Simulation summary

With r2SCAN+rVV10, we obtain for cubic YNaFr2Cl6 [#225] a computed smallest direct gap of 5.61 eV, a computed E_g^SOC of 5.57 eV and a computed smallest same-k valence-to-conduction gap with SOC of 5.57 eV.
With DFT-HSE06, we obtain for tetragonal Sn2BeMgAs4 [#82] a computed smallest direct gap of 1.27 eV.